DFT-r2SCAN gives T2-MgAl2C2 (at a temperature of 600 K) a cubic anharmonicity of the forces at classical thermal amplitudes as a percentage of the harmonic term of 18, a 100 × τ_4ph⁻¹/τ_total⁻¹ for heat-carrying modes of 14 and a percentage of lattice thermal conductivity from wave-like tunnelling of 7.
DFT-r2SCAN predicts that BaMg5Cu2 (space group Immm) has a plasma energy of 4.97 eV, a r.m.s. Fermi speed of 5.60 ×10⁵ m/s, a product of resistivity and mean free path of 12.9 ×10⁻¹⁶ Ω m², an ωp,min of 4.50 eV, a ħω_p (max) of 5.80 eV and a ρ0λ along the best axis of 9.38 ×10⁻¹⁶ Ω m².